Simulation summary

| Formula | Symmetry | Case | Method | Result |
|---|---|---|---|---|
| Zn5S2Se2Te | I-4m2 | - | PBEsol | calculated smallest direct gap 1.095 eV |
| AuBi3O6 | P2/m | - | B3LYP | calculated smallest direct gap 2.725 eV |
| LuScTe2BrCl | Pmm2 | (001) biaxial strain, ε_∥ = +3%, ε_⊥ = 0 | rVV10 | calculated smallest direct gap 1.058 eV |
| ScInGa2N4 | P3m1 | - | r2SCAN+SOC | calculated smallest direct gap 1.521 eV |
| RbAlAsH | P3m1 | - | DD-r2SCANH | calculated smallest direct gap 3.396 eV |
| NaInZrSe3 | P21/m | on the lattice of AgInZrSe3 | r2SCAN0 | calculated smallest direct gap 2.085 eV |
| RbInPo | Cmcm | (001) facet, 5.5 Å thick layer | HSEsol | calculated smallest direct gap 1.579 eV |
| CsKTeF6 | P312 | +1.2% shear deformation between [0001] and [11-20] | HSE06 | calculated smallest direct gap 5.414 eV; median energy of the optical transitions 11.98 eV; energy relative to the unstrained cell -0.001 meV/atom; shear stress 0.050 GPa |
| CaO4Cl2 | Ccce | sheet, 1L | r2SCAN+D4 | calculated smallest direct gap 3.703 eV |
| ScInAl2N4 | P-4m2 | (001) biaxial strain, ε_∥ = +2.4%, ε_⊥ = 0 | HSEsol | calculated smallest direct gap 2.936 eV |
| PdS5 | C2/m | - | MN12-SX | calculated smallest direct gap 1.473 eV |
| HgZn4S3Te2 | Imm2 | - | PBEsol | calculated smallest direct gap 0.382 eV |
| Ag2CdSe4 | I41/a | at a pressure of 8 GPa | HSE06 | calculated smallest direct gap 1.256 eV |
| K2Mg2Si2O7 | P-31m | at a pressure of 1.5 GPa | SCAN0 | calculated smallest direct gap 8.380 eV |
| NaAlPH | P63mc | at 5 GPa | HSE06 | calculated smallest direct gap 3.901 eV |
| Cd5ZnS2Te4 | P3m1 | - | r2SCANh | calculated smallest direct gap 1.132 eV |
| CsK2InCl6 | R3 | +1% (0001) biaxial strain | HSE06 | calculated smallest direct gap 5.365 eV |
| BaPbBO3Br | P3 | (0001) biaxial strain, ε_∥ = +2.4%, ε_⊥ = 0 | r2SCAN-L | calculated smallest direct gap 4.175 eV |
| MgCd2Hg2Te5 | R3m | - | HSE06 | calculated smallest direct gap 0.826 eV |
| NaBa4AuC2O10 | I-42m | at a pressure of 12 GPa | HSE06 | calculated smallest direct gap 4.582 eV |
| MgZn3Hg2S2Se4 | Cm | - | PBEsol+D3(BJ) | calculated smallest direct gap 0.439 eV |
| Sr2SbTaO6 | C2/m | at a pressure of 6 GPa | HSE06@PBE | calculated smallest direct gap 2.388 eV |
| Ag2ZnPbSe4 | I-4 | constrained to the Ag2ZnPbS4 lattice | HSE06 | calculated smallest direct gap 0.430 eV |
| MgAl2SnO6 | R3 | +1% (0001) biaxial strain | HSE06 | calculated smallest direct gap 5.082 eV |
| Bi3SbSeTe5 | R3m | at a pressure of 0.5 GPa | HSE06+D3 | calculated smallest direct gap 0.699 eV |
| FrNa2AsS4 | I-42m | (100) facet, 7.2 Å thick layer | HSE06 | calculated smallest direct gap 3.413 eV |
| LiBiS2 | R-3m | - | HISS | calculated smallest direct gap 3.102 eV |
| BeZnTe2 | P-4m2 | +1.5% uniaxial strain along [001] | HSE06 | calculated smallest direct gap 2.885 eV |
| Sn2HfGeN4 | Cm | - | OFR2 | calculated smallest direct gap 1.633 eV |
| ScSb3Se2Te4 | R3m | - | HSE06+D3(BJ) | calculated smallest direct gap 0.485 eV |
| Rb2ZrCl6 | R-3 | +2.4% biaxial strain in the (11-20) plane | rVV10 | calculated smallest direct gap 3.373 eV |
| Ca2HfGeO6 | I4/m | - | MS2 | calculated smallest direct gap 4.808 eV |